crystal & symmetry & theory & wavelength at the reflectance minimum [nm] & reflectivity at the dip [%] \\
\hline
PtMg3Y3Ge2 & P-62m & r2SCAN & 520 & 42 \\
PtCoSi4 & R-3m & r2SCAN & 610 & 34 \\
Rh7Fe9 & Pm-3m & r2SCAN & 720 & 52 \\
MgZrAu2 & P4/mmm & r2SCAN & 400 & 38 \\
Sr2GaSnN & P21/m & r²SCAN+rVV10 & 620 & 36 \\
Ga3Re & P42/mnm & r2SCAN & 550 & 37 \\
AlZn2Mg & Cmcm & r2SCAN & 740 & 69 \\
CuSrSb & I41md & r²SCAN+rVV10 & 400 & 35 \\
BaRuInP & P4/nmm & r²SCAN+rVV10 & 390 & 34 \\
NbTaB2 & Amm2 & r2SCAN & 400 & 41 \\
Al2MnCr & P4mm & r2SCAN & 440 & 49 \\
Cu3PdY2 & Fmmm & r2SCAN & 490 & 46 \\
Ag5BS4 & Pmmn & r2SCAN & 400 & 27 \\
SrLa2Ga6 & P6/mmm & r2SCAN & 560 & 40 \\
Cu2Ba3 & P4/mbm & r2SCAN & 420 & 42 \\
V5Si3N & P63/mcm & r2SCAN & 400 & 42 \\